| crystal | space group | case | method | remark | result | expt. |
|---|---|---|---|---|---|---|
| Mo₂B₉P₁₃ | R3m | - | r2SCAN meta-GGA | - | net magnetic moment μ 0.00 μB per atom | - |
| KSbClF₃ | Pbca | - | r2SCAN meta-GGA | - | hull distance 0.0 meV per atom; E_coh 3.67 eV/atom; density 3.54 g/cm3; formation energy per atom including spin-orbit coupling -2.437 eV/atom | density = 3.5 g/cm³ (measured density) |
| B27 titanium monosilicide | - | evaluated at temperature T = 600 K | r2SCAN meta-GGA | - | heat-carrier mean free path (median) 22 nm; median phonon group velocity (heat-carrying modes) 4.2 km s⁻¹; median τ of heat-carrying phonons 5.4 ps | - |
| Sr(ClO4)2·4H2O | P-1 | holes | HSE06 + SOC | The holes are so heavy that they may hop rather than move in bands, which the calculation assumes | thermoelectric power at 900 K and a carrier density of 1e+18 cm⁻³ 899 μV/K; thermoelectric power at 900 K and a carrier density of 1e+19 cm⁻³ 701 μV/K; thermoelectric power at 900 K and a carrier density of 1e+20 cm⁻³ 502 μV/K; thermoelectric power at 900 K and a carrier density of 1e+21 cm⁻³ 305 μV/K | - |
| Nb₂Cu₃O₈ | P-1 | evaluated at temperature T = 300 K | r2SCAN meta-GGA | - | heat-carrier mean free path (median) 40 nm; median phonon group velocity (heat-carrying modes) 2.9 km s⁻¹; median τ of heat-carrying phonons 12 ps | - |
| Mn₃MgCuO₈ | C2/m | - | r2SCAN + SOC | - | spin magnetisation 0.65 T | - |
| Sn₄AsTeSe₂ | P2/m | - | r2SCAN+rVV10 | - | elastic stiffness constant C11 90.0 GPa; elastic stiffness constant C12 34.5 GPa; elastic stiffness constant C13 44.6 GPa; elastic stiffness constant C22 93.1 GPa; elastic stiffness constant C23 47.0 GPa; elastic stiffness constant C33 81.2 GPa | - |
| MgHg2S3 | Imm2 | at 300 K | r2SCAN+rVV10 | - | median group speed of heat-carrying modes in the direction of best heat conduction 2.9 km s⁻¹; median lifetime of the phonons responsible for heat conduction along the easiest heat-flow direction 2.0 ps | - |